Computed values

N12 run on ScInS2 (P63/mmc) finished: bulk modulus B = 51 GPa